Simulation summary

skutterudite CoSb3 (110) on cubic YNiBi (110) by r2SCAN+rVV10 -> minimum distance across the interface d_min 2.53 Å
Sr4Cu2O7 (space group #14), copper vacancy by r2SCAN with HSE06 band edges -> no. of unpaired e⁻ (charge +1) 2, no. of unpaired e⁻ (charge 0) 1, no. of unpaired e⁻ (charge -1) 0.00